Calculated properties

PbZn2Te3 (Imm2) | PET-OMAD-S+D3(BJ) (machine-learned potential) | lowest optical phonon at the zone centre (negative if imaginary): 21.80 cm⁻¹
Na2O6TiW (P4mm) | DFT-r2SCAN | quadrupole coupling size (Ti): 13.5 MHz | highest NQR line (Ti): 2.90 MHz | field gradient Vzz (W): 34.8 ×10²¹ V/m² | field gradient's asymmetry (W): 0.00
AuMg2Pt9 (P4/mmm) | DFT-r2SCAN | resistivity times mean free path along worst axis: 12.5 ×10⁻¹⁶ Ω m²
Na4OsO5 (I4) | DFT-r2SCAN | net moment: 0.20 μB per atom
Na4LaSc3Se8 (R-3m) | r2SCAN shifted to the HSE06 gap | calculated onset above band gap: 0.68 eV | onset of direct absorption at 10 per μm: 3.13 eV | direct absorption at 589 nm: 0.00 per μm | efficiency of an ideal solar cell 0.5 μm thick by direct absorption: 4.0 %
ordered HfGa0.75Al0.25 (Pmm2) | DFT-r2SCAN | permittivity at 633 nm (ε1): -0.35 | permittivity at 633 nm (ε2): 14
C17H18O3 (Cc) | r2SCAN+rVV10 | nearest neighbours (H–O): 0.98 Å | nearest neighbours (C–H): 1.08 Å | nearest neighbours (C–C): 1.39 Å | nearest neighbours (C–O): 1.42 Å
B3KO9Zn4 (P2/c) | DFT-r2SCAN | rms displacement at 298 K (K, a): 0.214 Å | rms displacement at 298 K (K, b): 0.205 Å | rms displacement at 298 K (K, c): 0.167 Å | rms displacement at 298 K (Zn, a): 0.110 Å | rms displacement at 298 K (Zn, b): 0.090 Å | rms displacement at 298 K (Zn, c): 0.114 Å
orthorhombic CdF3K (Pnma) | DFT-r2SCAN | mean Bader charge (K): 0.90 e | mean Bader charge (Cd): 1.49 e | mean Bader charge (F): -0.80 e
Ag4O5Te (C2/c) | r2SCAN + SOC | valence spin splitting: 0.00 meV | valence spin splitting coefficient α: 0.00 eV Å | conduction spin splitting: 0.00 meV | conduction spin splitting coefficient α: 0.00 eV Å
Ca2O6OsTl3 (C2/m) | DFT-r2SCAN | net moment: 0.00 μB per atom
CaMgO6Si2 (C2/c) | DFT-r2SCAN (remark: has imaginary modes) | most imaginary phonon frequency: -46 cm-1 | highest phonon frequency: 1120 cm-1 | highest longitudinal phonon frequency at gamma: 1120 cm-1
BaIn4O9Sr2 (R32) | DFT-PBEsol | volume: 14.8 Å³ per atom
STe2Ti2 (P21/m) | DFT-r2SCAN | elastic constant (C44): 45.9 GPa | elastic constant (C55): 16.6 GPa | elastic constant (C66): 35.5 GPa | elastic constant (C15): -4.5 GPa | elastic constant (C25): 4.0 GPa | elastic constant (C35): 13.7 GPa
Cs3KNp2Se6 (C2/m) | r2SCAN+rVV10 | largest spin moment within a sphere: 3.01 μB
RbLiNpCl5 (C2/c) | r2SCAN+rVV10 | energy of formation: -2.31 eV per atom
Po3SSr4 (Pm-3m) | DFT-r2SCAN | calculated band gap: 2.15 eV
ordered ZrS0.2Se1.8 (P3m1), at 3 GPa | HSE06+D3 | calculated band gap: 0.60 eV
Li(NH3)At (P21) | r2SCAN+rVV10 | electrons per atom (filled shells, N 2p): 4.4 | band centre from the valence band top (filled shells, N 2p): -4.91 eV | electrons per atom (filled shells, H 1s): 0.5 | band centre from the valence band top (filled shells, H 1s): -6.47 eV | electrons per atom (filled shells, At 6p): 5.7 | band centre from the valence band top (filled shells, At 6p): -0.71 eV
F4La2S2Sr (I4/mmm), n-type carriers | r2SCAN + SOC | Seebeck coefficient at 900 K (doping 1e+18 per cm³): -591 μV/K | Seebeck coefficient at 900 K (doping 1e+19 per cm³): -393 μV/K | Seebeck coefficient at 900 K (doping 1e+20 per cm³): -198 μV/K | Seebeck coefficient at 900 K (doping 1e+21 per cm³): -39 μV/K
Cu2Ni2Ru (R-3m), (10-11)-oriented surface, 6.6 Å thick film | r2SCAN+SOC | density of states within about 0.2 eV of the Fermi level: 1.166 states/eV per atom
Tl-1201 (TlSr2CuO5) (P4/mmm) | DFT-r2SCAN | net moment: 0.01 μB per atom
AuCsORb2 (P4/mmm) | r2SCAN+rVV10 | states at Fermi level with spin-orbit coupling: 0.16 per eV per atom
monoclinic HfO2 (P21/c), Sr on Hf's site next to Y on Hf's site | PBE0 (remark: the host may rearrange around Sr_Hf–Y_Hf(-1); the host may rearrange around Sr_Hf(0)) | binding energy (positive if they attract) (Sr_Hf(0) + Y_Hf(-1) → Sr_Hf–Y_Hf(-1)): 0.45 eV